Calculated properties

K1 Se4 Zr2 [P2₁/m, #11] | r²SCAN+rVV10 | unit cell volume (Z = 2): 398.9 Å³
rh-diindium trioxide | DFT (PBEsol) | unit cell volume (hexagonal axes): 383.7 Å³ | number of atoms in the cell: 30 | volume per atom: 12.79 Å³
Al1 Ca4 Zn3 [Pmm2, #25] | r2SCAN meta-GGA | unit cell volume (Z = 1): 211.3 Å³
Al2 Ga2 Mg1 O8 Zn1 [Imm2, #44] | SevenNet-l3i5 (machine-learned potential) | unit cell volume: 287.6 Å³ | number of formula units Z: 2
Ca1 Pb3 [Pm-3m, #221] | r²SCAN+D3(BJ) | unit cell volume: 116.0 Å³ | number of atoms in the cell: 4
caesium cyanide [R3m, #160] | r²SCAN+rVV10 | unit cell volume (hexagonal axes): 218.9 Å³ | number of atoms in the cell: 9
W2CSi [Pmc21] | HSE06 hybrid DFT | unit cell volume (Z = 2): 99.95 Å³
Mg2CdZn3S6 [P3m1] | N12 | unit cell volume (12 atoms): 201.0 Å³ | volume per atom: 16.75 Å³
Al2 Mg1 Ti5 [Cmmm, #65] | MACE-MPA-0 (machine-learned potential) | unit cell volume (Z = 2): 274.3 Å³
Cd4 Hg1 Se5 [I-4m2, #119] | PET-MAD-S 1.6 (machine-learned potential) | unit cell volume: 580.8 Å³ | number of formula units Z: 2
C8 Nb15 Sb1 [Cm, #8] | r2SCAN meta-GGA | unit cell volume: 684.5 Å³ | number of atoms in the cell: 48
1T-stannic sulfide | rev-vdW-DF2 | unit cell volume (3 atoms): 69.02 Å³
Li1 Mn2 O6 Sb1 [P312, #149] | r2SCAN meta-GGA | unit cell volume: 215.4 Å³ | number of formula units Z: 2 | volume per atom: 10.77 Å³
niobium(II) sulfide [P-6m2, #187] | r2SCAN meta-GGA | unit cell volume (2 atoms): 31.20 Å³
Ge1 In1 N2 Nb4 [P-6m2, #187] | optB86b-vdW | unit cell volume (Z = 1): 118.3 Å³
NbNi3 [Pm-3n] | DFT-LDA | unit cell volume (Z = 2): 94.55 Å³